| compound | space group | case | method | γ_surf [J/m2] |
|---|---|---|---|---|
| Ni5SiB2 | I4/mcm | (110)-oriented surface, no spin | DFT (r2SCAN) | 2.07 |
| Tl4SiCS6 | P-1 | (010)-oriented surface | r²SCAN+rVV10 | 0.27 |